Simulation summary

According to r²SCAN, cubic spinel cadmium chromite has a magnetisation μ0M in r2SCAN of 0.87 T.